Q: What does r²SCAN give for Hf6N (space group P-31m)?
A: The energy given off on taking up solid Mg is 0.02 eV per Mg atom and the mass that the first step takes up as Mg is 6.7 %.